{"compound": "BaLuTe2Cl", "space_group": "P4/mmm, no. 123", "method": "DFT-HSE06", "calculated band gap [eV]": 1.48}
{"compound": "Ba2LuBiO6", "space_group": "Fm-3m", "method": "DFT-HSE06", "calculated band gap [eV]": 3.43}
{"compound": "Mg5ZnO6", "space_group": "P-6m2", "system": "at 2 GPa", "method": "DFT-HSE06", "calculated band gap [eV]": 4.46}
{"compound": "In3Al5Sb7As", "space_group": "R3m, no. 160", "method": "GW (G0W0 from r²SCAN)", "calculated band gap [eV]": 0.47}